Formula  Symmetry  System  Theory  Remark  Result
GaMn₂W  No. 225  neutral missing gallium atom, 32-atom simulation cell  DFT (PBEsol)  -  DOS near E_F (about ±0.4 eV) 0.752 states/eV per atom; DOS spin polarization near E_F -58.36 %; net magnetic moment of the simulation cell (spin only) 10.55 μ_B; maximum site-projected spin moment 1.226 μ_B
Hf₆NZr₂  No. 225  -  r2SCAN meta-GGA  -  interband part of Im ε(ω) at a photon energy of 3 eV 10; interband part of Im ε(ω) at a photon energy of 5 eV 6.9
FeGaMg  No. 129  -  r2SCAN meta-GGA  -  unscreened Drude plasma energy 5.52 eV; minimum unscreened plasma energy over polarizations 5.10 eV; lowest plasmon energy 14.72 eV; −ε′/ε″ (633 nm) 0.30; solar absorptivity of the opaque material 37 %; visible light transmittance of a 10 nm film 31 %
In3TeS2Cl3  Cmc21  -  HSE06 hybrid DFT  -  computed band-gap energy 2.87 eV
rock-salt BaS  Fm-3m  La on Ba's site  HSE06 hybrid DFT  -  E(+/0) - E_VBM 3.08 eV; E_CBM - E(+/0) 0.04 eV
AsNiTa₂  No. 38  -  r2SCAN meta-GGA  -  formation energy -0.43 eV per atom
La₂Pd₂Sb  No. 127  -  r2SCAN meta-GGA  -  Re ε_r at 633 nm wavelength 0.54; ε_2 at 633 nm 16
amorphous 45.8SrO-42.5SiO₂-11.7Al₂O₃ (mol%)  -  -  a learned potential  -  mass density (ρ) 3.401 g/cc; total atomic number density 66.957 atoms/nm³; average cation coordination number 5.209
Ag₂CdGeS₃Se  No. 8  -  r2SCAN meta-GGA  -  conduction-band effective mass 0.14 m₀
EuLi₂SiTe₄  No. 121  -  r2SCAN meta-GGA  without scattering by spins  κ_ph,a (300 K, r2SCAN BTE) 1.21 W/mK; κ_lat,b (300 K, BTE, r2SCAN) 1.21 W/mK; lattice thermal conductivity along [001] at 300 K obtained by solving the BTE with r2SCAN force constants 1.00 W/mK; directionally averaged lattice thermal conductivity κ_l at 300 K for a monoisotopic composition (Peierls–Boltzmann equation, r2SCAN) 1.17 W/mK; highest principal lattice thermal conductivity (LTC) at 300 K from an r2SCAN phonon BTE calculation 1.21 W/mK
LaNiPtSn₂  No. 129  -  r2SCAN meta-GGA  -  average Bader volume of La 22.4 Å3; average Bader volume of Ni 17.1 Å3; average Bader volume of Pt 23.7 Å3; average Bader volume of Sn 21.8 Å3
BiCoInLa₂  No. 123  -  r2SCAN+rVV10  -  interband part of Im ε(ω) at a photon energy of 0.5 eV 22; interband part of Im ε(ω) at a photon energy of 0.75 eV 20; interband part of Im ε(ω) at a photon energy of 1 eV 17; interband part of Im ε(ω) at a photon energy of 1.25 eV 20; interband part of Im ε(ω) at a photon energy of 1.5 eV 24; interband part of Im ε(ω) at a photon energy of 2 eV 21
Ac₄LaN₅  No. 79  -  HSE06 hybrid DFT  -  computed lowest direct bandgap 1.09 eV; computed band gap with SOC 0.71 eV; computed lowest direct energy gap with spin–orbit effects 0.83 eV
VB3  R-3m  -  r2SCAN meta-GGA  -  unscreened Drude plasma energy 2.51 eV; minimum unscreened plasma energy over polarizations 2.37 eV; −ε′/ε″ (633 nm) 0.26; solar absorptivity of the opaque material 44 %; visible light transmittance of a 10 nm film 32 %; spectral width of the hyperbolic regime 0.00 eV
CeLi₃Sc₂Te₆  No. 12  -  r2SCAN+rVV10  -  energy above the ground-state hull 28 meV/atom; cohesive energy 4.13 eV per atom; calculated density 5.13 g/cc; energy of formation including the spin-orbit interaction -1.404 eV per atom
BaCu₂P₄ (010)  No. 70  film thickness 10.0 Å  r2SCAN meta-GGA  -  γ_surf 0.76 J m⁻²